Calculated properties

| formula | symmetry | functional | atomic volume [A^3/atom] |
|---|---|---|---|
| AlSc₃O₆ | #148 | r2SCAN+D3(BJ) | 10.9 |
| Ca2Pt5AuAl4 | Cmmm | HSE06 | 17.9 |
| TiYLaO₅ | #14 | r²SCAN | 12.1 |
| Sn₄PbSe₅ | #12 | r²SCAN | 27.7 |